PBEsol predicts that AuGaRu2 (space group P4/mmm) has a unit cell volume (4 atoms) of 57.72 Å³.
r2SCAN+U predicts that C2CaO6V (space group R-3) has a cell volume V (hexagonal axes) of 329.4 Å³ and a number of atoms in the cell of 30.
PBEsol predicts that LuP2Ta (space group P6_3/mmc) has a unit cell volume (Z = 2) of 139.9 Å³.
PBE+D3(BJ) gives InGaSe2 (space group P-6m2) a unit cell volume of 215.4 Å³ and a number of formula units Z of 2.
HSE12s+SOC predicts that RbTlO (space group R3m) has a cell volume V (hexagonal axes) of 215.6 Å³, a number of atoms in the cell of 9 and a volume per atom of 23.95 Å³.
r2SCAN+U predicts that LiMnF4 (space group P21212) has a unit cell volume of 128.3 Å³ and a number of formula units Z of 2.
rev-vdW-DF2 gives HgS (space group Pnma) a unit-cell volume (8 atoms) of 200.9 Å³.
r2SCAN+rVV10 predicts that Yb(IO3)3·2H2O (space group P-1) has a conventional cell volume of 459.8 Å³ and a number of formula units Z of 2.